Calculated properties

Cd3CaO4 [Cmmm], -0.5% biaxial strain in the (001) plane by HSE06 hybrid DFT => distance from cadmium to the furthest atom in its first coordination sphere 2.377 Å, strain component in the direction normal to (001) 0.465 %